First-principles data

With r²SCAN+U, we obtain for cesium manganese oxide (Cs2MnO4) (space group Pnma, No. 62) a rms displacement along one axis at 298 K (Cs) of 0.147 Å, a rms displacement along one axis at 298 K (Mn) of 0.121 Å and a rms displacement along one axis at 298 K (O) of 0.166 Å.

With DFT-r2SCAN, we obtain for the neutral Ti_i defect in ordered BaZr0.5Ti0.5O3 (space group Fm-3m, No. 225) (40-site supercell) a largest shift of a host atom of 0.446 Å.